DFT results

Compound	Symmetry	Method	Result
monoclinic Cd2HfNa3O6	C2/m, monoclinic	r²SCAN	density of states at the Fermi level with spin-orbit coupling 0.30 per eV per atom
tetragonal Ag6AuPd2	P42/mnm, tetragonal	r²SCAN	density of states at the Fermi level with spin-orbit coupling 0.33 per eV per atom
tetragonal Au3Ca2CuGa4	P-4m2, tetragonal	r²SCAN	density of states at the Fermi level with spin-orbit coupling 0.40 per eV per atom
trigonal AuNi2Se3	P-3m1, trigonal	r²SCAN	density of states at the Fermi level with spin-orbit coupling 0.26 per eV per atom
tetragonal AgAuCu2	P4/mmm, tetragonal	r²SCAN	density of states at the Fermi level with spin-orbit coupling 0.28 per eV per atom
Ti6PtSb	Pm-3	r²SCAN	density of states at the Fermi level with spin-orbit coupling 0.74 per eV per atom
trigonal Au2Sb4Sr3Zn2	P-3m1, trigonal	r2SCAN+rVV10	density of states at the Fermi level with spin-orbit coupling 0.04 per eV per atom
tetragonal Al2CoFeHf2Pt2	P-4m2, tetragonal	r²SCAN	density of states at the Fermi level with spin-orbit coupling 0.30 per eV per atom; cohesive energy per atom with spin-orbit coupling (SOC) 5.64 eV atom⁻¹
orthorhombic thorium diarsenide	Pnma, orthorhombic	r²SCAN	density of states at the Fermi level with spin-orbit coupling 0.06 per eV per atom
rhombohedral PtS4Se3Y8	R-3m, rhombohedral	r²SCAN	density of states at the Fermi level with spin-orbit coupling 0.31 per eV per atom
ZrNi2Pt	Cmcm	r²SCAN	density of states at the Fermi level with spin-orbit coupling 0.26 per eV per atom; cohesive energy per atom with spin-orbit coupling (SOC) 5.67 eV atom⁻¹
tetragonal Ta5Zn	P4/mmm, tetragonal	r²SCAN	density of states at the Fermi level with spin-orbit coupling 0.91 per eV per atom; cohesive energy per atom with spin-orbit coupling (SOC) 6.51 eV atom⁻¹
monoclinic BRuW	C2/m, monoclinic	r²SCAN	density of states at the Fermi level with spin-orbit coupling 0.49 per eV per atom; cohesive energy per atom with spin-orbit coupling (SOC) 6.87 eV atom⁻¹
tetragonal HfY4Zn5	P4/mmm, tetragonal	r²SCAN	density of states at the Fermi level with spin-orbit coupling 0.83 per eV per atom; cohesive energy per atom with spin-orbit coupling (SOC) 3.30 eV atom⁻¹
tetragonal AgAl2Ir2MnTi2	P-4m2, tetragonal	r²SCAN	density of states at the Fermi level with spin-orbit coupling 0.28 per eV per atom
monoclinic Sc5Te6	C2/m, monoclinic	r2SCAN+rVV10	density of states at the Fermi level with spin-orbit coupling 0.58 per eV per atom
tetragonal B2FeTa2	P4/mbm, tetragonal	r²SCAN	density of states at the Fermi level with spin-orbit coupling 0.32 per eV per atom; cohesive energy per atom with spin-orbit coupling (SOC) 7.12 eV atom⁻¹
rhombohedral Fe3Mg2Sn	R-3m, rhombohedral	r²SCAN	density of states at the Fermi level with spin-orbit coupling 0.71 per eV per atom
orthorhombic GaLa2Pt9	Cmmm, orthorhombic	r²SCAN	density of states at the Fermi level with spin-orbit coupling 0.52 per eV per atom
La2Rh4AgSb3	P-4m2	r²SCAN	density of states at the Fermi level with spin-orbit coupling 0.43 per eV per atom
cubic CuIrTiZn	F-43m, cubic	r²SCAN	density of states at the Fermi level with spin-orbit coupling 0.59 per eV per atom; cohesive energy per atom with spin-orbit coupling (SOC) 4.55 eV atom⁻¹
hexagonal AgIn3IrPdY3	P-6, hexagonal	r²SCAN	density of states at the Fermi level with spin-orbit coupling 0.51 per eV per atom
monoclinic Au2NiSc8	C2/m, monoclinic	r²SCAN	density of states at the Fermi level with spin-orbit coupling 0.48 per eV per atom
orthorhombic ErGaPt	Pnma, orthorhombic	r²SCAN	density of states at the Fermi level with spin-orbit coupling 0.42 per eV per atom